Calculated properties

We ran r2SCAN meta-GGA on Hf8B4O3 (R-3m) and found that its total magnetization per formula unit is 0.00 μ_B.

We ran HSE06 hybrid DFT on AlV2O4 (I41md) and found that its total magnetization per formula unit is 0.00 μ_B.

We ran r2SCAN meta-GGA on ScPtSi (P-6m2) and found that its total magnetization per formula unit is 0.00 μ_B.

We ran r2SCAN meta-GGA on KNbMoO6 (R3m) and found that its total magnetization per formula unit is 0.00 μ_B.

When NaAg3Cr2O6 (Pc) is calculated with PBE+U (remark: another spin order may be lower), the total magnetization per formula unit is 4.01 μ_B.

When SrBe4O5 (Pnna) is calculated with r2SCAN meta-GGA, the total magnetization per formula unit is 0.00 μ_B.

We ran r2SCAN+U on Na4LiF5 (P3m1) and found that its total magnetization per formula unit is 0.00 μ_B.

When Li4RhAlGe2 (P-4m2) is calculated with r2SCAN meta-GGA, the total magnetization per formula unit is 0.00 μ_B.

When AgOsCl5 (C2/c) is calculated with r2SCAN+rVV10, the total magnetization per formula unit is 0.00 μ_B.

When SrCuCl4 (I4/mcm) is calculated with TASK (remark: not the ground state), the total magnetization per formula unit is 1.00 μ_B.

We ran r2SCAN meta-GGA on Sc4Co3In (P4/mmm) and found that its total magnetization per formula unit is 1.42 μ_B.

We ran r2SCAN meta-GGA on La3NiPt (P21/m) and found that its total magnetization per formula unit is 0.00 μ_B.

When V3AuC2 (R-3m) is calculated with r2SCAN meta-GGA, the total magnetization per formula unit is 0.00 μ_B.

When CsLiZn12Al2 (P-3m1) is calculated with r2SCAN+rVV10, the total magnetization per formula unit is 0.00 μ_B.

When CaMn2Se4 (Fd-3m) is calculated with DFT (PBEsol) (remark: another spin order may be lower), the total magnetization per formula unit is 8.00 μ_B.

When Zr4Si4As2SeS (P4mm) is calculated with r2SCAN meta-GGA, the total magnetization per formula unit is 0.00 μ_B.

When MnSe (manganese(II) selenide) (I-4m2) is calculated with LAK, the total magnetization per formula unit is 0.00 μ_B.

When V2MnSn5Si (C2) is calculated with DFT (PBEsol) (remark: another spin order may be lower), the total magnetization per formula unit is 1.19 μ_B.

When InSiSe3 (R-3) is calculated with r2SCAN+rVV10, the total magnetization per formula unit is 0.00 μ_B.

When Sc2BiSe (P-6m2) is calculated with r2SCAN meta-GGA, the total magnetization per formula unit is 0.00 μ_B.

We ran optB86b-vdW on TaNbS4 (R3m) and found that its total magnetization per formula unit is 0.00 μ_B.

We ran DFT (PBEsol) on EuMg2Au (Cmcm) (remark: another spin order may be lower) and found that its total magnetization per formula unit is 7.03 μ_B.

When CsBaAcCl6 (P-6) is calculated with DFT (PBE), the total magnetization per formula unit is 0.00 μ_B.

When Cd5TeSe4 (R3m) is calculated with r2SCAN meta-GGA, the total magnetization per formula unit is 0.00 μ_B.